- rhombohedral Ba4CaTe5 in R-3m, (0001) biaxial strain, ε = -1.5%: HSE06 theoretical energy gap 2.2 eV
- rhombohedral BaCa2Pt7B2 in R-3m: r2SCAN theoretical energy gap 0.0 eV
- BaPd(PO4)2 in R-3: HSE06 theoretical energy gap 3.3 eV
- monoclinic Ge5Si7C4 in Pm, [001] axis strained uniaxially by -1%: PBEsol theoretical energy gap 0.0 eV
- rhombohedral ScInTe2 in R3m: HSE06 theoretical energy gap 0.0 eV
- monoclinic Li3NpS4 in P2/c: r2SCAN theoretical energy gap 0.6 eV
- Zr2Rh3Si in R-3m: LDA theoretical energy gap 0.0 eV
- MgYAuCu, (110) film, about 7 Å thick, with Li for the outermost Au: r2SCAN theoretical energy gap 0.0 eV
- MgLa2SnO6 in R-3: r2SCAN0 theoretical energy gap 7.2 eV
- Mg16PtAl12 in Cm: r2SCAN theoretical energy gap 0.0 eV
- MgZn7O8 in P3m1, -3% biaxial strain in the (0001) plane: HSE06 theoretical energy gap 2.8 eV
- rhombohedral MnTi3Sn2(PO4)6 in R3: r2SCAN+U theoretical energy gap 1.9 eV
- trigonal ZnHfMoO6 in P312: r2SCAN theoretical energy gap 2.1 eV
- monoclinic Y2Sc2ZrP3 in P21/m: r2SCAN theoretical energy gap 0.0 eV
- tetragonal Nd10OSe14 in I41/acd: r2SCAN+D3 (remark: 4f levels left out) theoretical energy gap 1.7 eV
- orthorhombic Mg7SiN6 in Ibam: HSE06 theoretical energy gap 2.8 eV